First-principles data

HSE06 predicts that VNbTi2O8 (P2/m) ((001)-plane biaxial strain: +0.5%) has a maximum spin magnetic moment on a single atom of 1.816 Bohr magnetons.

r2SCAN+rVV10 with HSE06 band edges gives Eu on Sc's site in Sc2GeSe4 (Fd-3m) a number of unpaired electrons (q = 0) of 6 and a number of unpaired electrons (q = -1) of 7.

r²SCAN predicts that AgAu3Sn3 (R-3) (remark: metallic, and in good metals electrons carry most of the heat) has a ratio of bulk to shear moduli (K/G) of 5.17, a P-wave velocity V_P of 2.79 km/s, a sound velocity v_T (shear mode) of 1.09 km/s, a mean sound speed of 1.24 km/s, a θ_Debye of 129 K and a κ_ph,min of 0.34 W/m·K.

r2SCAN+rVV10 predicts that YbCsS2 (P6_3/mmc) (evaluated at temperature T = 600 K) has a frequency at 50% cumulative lattice thermal conductivity for 100 nm grains of 63 cm-1 and a frequency at 90% cumulative lattice thermal conductivity for 100 nm grains of 102 cm-1.

HSE06 gives a Sn-for-Hf substitution (Sn_Hf) in HfTi3CN3 (Pm-3m) (substitution level 1/4) a density of electronic states g(E) within roughly 0.4 eV on either side of the Fermi level of 0.313 states/eV per atom.

r²SCAN predicts that Zr substituting for Ta in TaRu3Al2 (P4/mmm) (1 in 4) has a density of electronic states g(E) within roughly 0.4 eV on either side of the Fermi level of 0.423 states/eV per atom.

N12 predicts that Lu2MnNi2 (Immm) has a density of electronic states g(E) within roughly 0.4 eV on either side of the Fermi level of 0.967 states/eV per atom, a DOS spin polarization near E_F of -21.61 % and a maximum spin magnetic moment on a single atom of 2.589 Bohr magnetons.

r²SCAN predicts that ZnCaO2 (Pna2_1) has a density of states effective mass for electrons of 0.38 m_0, a N_c at 300 K of 5.9e+18 cm⁻³, a splitting between the lowest and second-lowest conduction bands of 2.67 eV, an effective mass (holes) of 5.7 m_0, a m*_DOS,h of 5.8 m_0 and an effective density of states in the valence band at 300 K of 3.5e+20 cm⁻³.

r²SCAN predicts that Fe2Ni4Al27 (P1) has a Fe 3d PDOS at E_F (states/eV/Fe atom) of 0.59, a Ni 3d PDOS at E_F (states/eV/Ni atom) of 0.20 and an Al 3p PDOS at E_F (states/eV/Al atom) of 0.16.

r2SCAN+rVV10 predicts that CrMn3S8 (R-3m) has a DOS at E_F of 0.24 per eV per atom.

r2SCAN+rVV10 predicts that ZnCaSrSbAs (Cmc2_1) (evaluated at temperature T = 600 K) has a median heat-carrier MFP of 8.4 nm, a median group speed of heat-conducting phonon modes of 1.9 km/s and a median lifetime of heat-carrying phonons of 4.4 ps.

r²SCAN predicts that InCo4La7Ge12 (P4/m) has an EFG tensor eigenvalue V_zz for Co of 1.73 ×10²¹ V/m², a η_Q(Co) of 0.67, an absolute value of the nuclear quadrupole coupling constant of cobalt of 17.6 MHz, a highest Co NQR frequency of 3.59 MHz, an EFG tensor eigenvalue V_zz for In of -10.5 ×10²¹ V/m² and a η_Q(In) of 0.00.

r²SCAN predicts that Pd2Y (Cmcm) has an Y 4d electron count per atom (filled states) of 1.9, a barycentre of the filled part of the Y 4d band referenced to the Fermi energy of -2.67 eV, a Pd 4d electron count per atom (filled states) of 9.3 and a barycentre of the filled part of the Pd 4d band referenced to the Fermi energy of -2.94 eV.

GGA-PBEsol predicts that Hg2Mg4Se2TeS3 (C2) has a lowest zone-center optical phonon frequency (negative if imaginary) of 19.84 cm-1.

r²SCAN gives Ti4BN2 (Cmcm) a bulk resistivity at room temperature of 39.0 micro-ohm cm.

r2SCAN+rVV10 gives NH4Mo5S10·2NH3 (Pm) a ΔH_f of -0.68 eV atom⁻¹.